- GaCuGeTe₄ (I4̄): r²SCAN+rVV10 and r²SCAN strongest infrared line wavenumber 204 cm-1, maximum IR mode intensity 219 km/mol, combined IR intensity of all vibrational modes 752 km/mol, largest ωLO among the polar modes 232 cm-1
- MgCuO₂ (P2₁/m): r²SCAN and HSE06 strongest infrared line wavenumber 478 cm-1, maximum IR mode intensity 846 km/mol, combined IR intensity of all vibrational modes 2407 km/mol, largest ωLO among the polar modes 717 cm-1
- KPrS₂O₈ (P1̄): r²SCAN strongest infrared line wavenumber 1152 cm-1, maximum IR mode intensity 1842 km/mol, combined IR intensity of all vibrational modes 7453 km/mol, largest ωLO among the polar modes 1257 cm-1
- Na₃YC₃O₉ (Ama2): r²SCAN strongest infrared line wavenumber 1479 cm-1, maximum IR mode intensity 2781 km/mol, combined IR intensity of all vibrational modes 10295 km/mol, largest ωLO among the polar modes 1614 cm-1
- CoP4O11 (P21/c): r²SCAN+U and HSE06 strongest infrared line wavenumber 926 cm-1, maximum IR mode intensity 2029 km/mol, combined IR intensity of all vibrational modes 11814 km/mol, largest ωLO among the polar modes 1415 cm-1
- YLa₃O₆ (R3̄): r²SCAN strongest infrared line wavenumber 268 cm-1, maximum IR mode intensity 3746 km/mol, combined IR intensity of all vibrational modes 9173 km/mol, largest ωLO among the polar modes 566 cm-1
- AlScSr₂Se₅ (Cmc2₁): r²SCAN+rVV10 and r²SCAN strongest infrared line wavenumber 179 cm-1, maximum IR mode intensity 709 km/mol, combined IR intensity of all vibrational modes 2859 km/mol, largest ωLO among the polar modes 431 cm-1
- Sr2Co(SeO3)2Cl2 (P21/c): r²SCAN+U and HSE06 strongest infrared line wavenumber 675 cm-1, maximum IR mode intensity 1264 km/mol, combined IR intensity of all vibrational modes 5334 km/mol, largest ωLO among the polar modes 855 cm-1
- CaB₂S₄ (Cccm): r²SCAN strongest infrared line wavenumber 608 cm-1, maximum IR mode intensity 1828 km/mol, combined IR intensity of all vibrational modes 3400 km/mol, largest ωLO among the polar modes 733 cm-1
- Ba4HfRu3O12 (R-3m): r²SCAN and PBEsol+U strongest infrared line wavenumber 510 cm-1, maximum IR mode intensity 15367 km/mol, combined IR intensity of all vibrational modes 44981 km/mol
- KVS₂O₈ (C2/m): r²SCAN+U and HSE06 strongest infrared line wavenumber 973 cm-1, maximum IR mode intensity 3109 km/mol, combined IR intensity of all vibrational modes 9634 km/mol, largest ωLO among the polar modes 1297 cm-1
- Se₂S (C2): r²SCAN+rVV10 and r²SCAN strongest infrared line wavenumber 189 cm-1, maximum IR mode intensity 37.2 km/mol, combined IR intensity of all vibrational modes 94.4 km/mol, largest ωLO among the polar modes 331 cm-1